DFT results

formula & symmetry & functional & reflectance at 450 nm [%] & reflectance at 550 nm [%] & reflectance at 633 nm [%] & reflectance at 650 nm [%] \\
\hline
tetragonal Sr4AsP2 & #122 & r²SCAN+rVV10 & 33 & 20 & 15 & 14 \\